Computed values

## LaO (Fddd)
r2SCAN+rVV10 results
calculated band gap: 0.00 eV
experimental value: LaO (NaCl type, Fm-3m): band gap 0 eV (metallic, no gap)